DFT results

compound & symmetry & case & theory & remark & result \\
\hline
SrCd2Sn2 & P21/m & - & LDA & - & formation enthalpy -0.40 eV/atom \\
PtAuSn2 & Pmmn, No. 59 & - & r²SCAN & - & bare Drude plasma energy 5.29 eV; lowest principal unscreened plasma frequency 4.21 eV; lowest plasmon excitation energy 11.50 eV; plasmonic quality factor −ε_1/ε_2 at 633 nm 0.24; α_s (opaque sample) 36 %; light transmittance τ_v of a 10 nm layer 22 % \\
WRuRhPt & Pmmm, No. 47 & - & r²SCAN & - & atomic volume 14.4 Å3/atom \\
h-BN & P6_3/mmc, No. 194 & under uniaxial strain of -1.5% in the [1-100] direction & rVV10 & - & lowest zone-center optical phonon frequency (negative if imaginary) 45.02 cm-1 \\
SrPdAu & C2/m, No. 12 & - & r²SCAN & - & DOS at the Fermi level (SOC included) 0.36 per eV per atom \\
Cs2Pb2Te2Se & C2/m, No. 12 & - & r2SCAN+rVV10 & - & formation enthalpy -0.84 eV/atom \\
K2MgBr3F & Immm & - & HSE06 & - & theoretical minimum vertical gap between the valence and conduction bands 5.34 eV; theoretical band gap including spin-orbit coupling 5.30 eV \\
RbAgSb2S4 & C2 & - & r²SCAN & - & theoretical minimum direct band gap 1.382 eV \\
MnNi2 & Fd-3m, No. 227 & - & LDA & not the ground state & magnetization M 1.54 Bohr magnetons per atom \\
Rb2PdI2Br4 & I4/mmm, No. 139 & - & r2SCAN+rVV10 & - & root mean square atomic displacement (Rb, ∥ c, 298 K) 0.186 Å; u_rms of Rb perpendicular to c at 298 K 0.238 Å; root mean square atomic displacement (Pd, ∥ c, 298 K) 0.142 Å; u_rms of Pd perpendicular to c at 298 K 0.139 Å; root mean square atomic displacement (I, ∥ c, 298 K) 0.153 Å; u_rms of I perpendicular to c at 298 K 0.177 Å \\
AuCu3-type NpGa3 & - & - & r²SCAN & - & Re ε_r at 633 nm wavelength -5.4; imaginary part of the relative permittivity at 633 nm 38 \\
TlCuNpS3 & Cmcm & - & r²SCAN & - & m_e* (DOS) 2.8 m_e; conduction band effective density of states N_c at room temperature 1.2e+20 cm⁻³; energy offset of the next same-spin conduction band 0.00 eV; E_CBM(opposite spin) − E_CBM 0.74 eV; hole effective mass m_p* 3.1 m_e; m*_DOS,h 4.3 m_e \\
MgPSe2S & C2/m, No. 12 & n-type conduction & HSE06 + spin-orbit coupling & - & thermoelectric power (TEP) at 600 K with doping of 1e+18 per cubic centimetre -662 μV K⁻¹; thermoelectric power (TEP) at 600 K with doping of 1e+19 per cubic centimetre -464 μV K⁻¹; thermoelectric power (TEP) at 600 K with doping of 1e+20 per cubic centimetre -269 μV K⁻¹; thermoelectric power (TEP) at 600 K with doping of 1e+21 per cubic centimetre -96 μV K⁻¹ \\
NiS & Fm-3m, No. 225 & - & PBEsol+DMFT & - & max. long-lived d moment (PM state) 0.195 Bohr magnetons; largest unscreened (instantaneous) d-shell local moment 1.087 Bohr magnetons; quasiparticle mass renormalization 1.536 \\
Ca2GaSbO6 & P2_1/c, No. 14 & - & HSE06 & - & theoretical minimum vertical gap between the valence and conduction bands 4.39 eV; theoretical band gap including spin-orbit coupling 4.28 eV; theoretical minimum direct band gap with spin-orbit coupling 4.39 eV \\
La2PdS3 & C2/c & electrons & HSE06 + spin-orbit coupling & - & thermoelectric power (TEP) at 900 K with doping of 1e+18 per cubic centimetre -512 μV K⁻¹; thermoelectric power (TEP) at 900 K with doping of 1e+19 per cubic centimetre -316 μV K⁻¹; thermoelectric power (TEP) at 900 K with doping of 1e+20 per cubic centimetre -143 μV K⁻¹ \\
GaBi & P2_1/m, No. 11 & - & r2SCAN+rVV10 & - & ε_2^inter(3 eV) 8.6; ε_2^inter(5 eV) 3.3 \\
L12 Ni3Fe & Pm-3m & (311) surface, 4.2 Å film & PBEsol & - & magnetization M 1.26 Bohr magnetons per atom \\
Mg5ZnS2Se2Te2 & P1 & - & r2SCAN+D4 & - & harmonic mean of the directional hole effective masses 0.683 m_e; E_mix (ref. Zn3SSeTe and Mg3SSeTe, both Cm) 16.41 meV atom⁻¹ \\
ordered In0.125Ga0.5Al0.375P & P-42m, No. 111 & phosphorus-site sulfur (S_P) (next to 1 Al, 2 Ga and 1 In), substituted fraction x = 1/16 & r²SCAN & - & substitution energy 0.47 eV \\
MnO2 & Fd-3m, No. 227 & - & r2SCAN+U & - & magnetization M 1.00 Bohr magnetons per atom \\
ordered Sn0.5Ge0.5Te & R3m, No. 160 & temperature: 300, bands: hse06, carriers: electrons, doping: 19 & AMSET without the carriers' screening of phonons (r2SCAN's bands fitted to HSE06's, with spin-orbit coupling) & - & fraction of electron scattering due to polar phonons in the pure crystal at room temperature 83 %; inverse electron lifetime due to polar phonons in the impurity-free crystal at room temperature 18.7 per ps; electron conductivity σ_n at room temperature (10¹⁹ electrons/cm³, AMSET) 657 S/cm; S (AMSET, n_e = 10¹⁹ cm⁻³, T = 300 K) -208 μV K⁻¹ \\
Al7PAs6 & R3m & - & PET-MAD-S 1.6 (machine-learned potential) & - & G_H 40.56 GPa; Young's modulus E in the Hill approximation 101.9 GPa; C11 132.0 GPa; C12 42.73 GPa; C13 33.88 GPa; C33 140.8 GPa \\
VTa8 & I4/mmm, No. 139 & same cell size and shape as VMo8 & PBEsol & - & C33 454.0 GPa; C44 97.44 GPa; ν_VRH 0.365; speed of sound (longitudinal, polycrystalline) 4.987 km s⁻¹; shear sound speed (polycrystalline) 2.297 km s⁻¹; Debye temperature from elastic wave velocities 312.1 K \\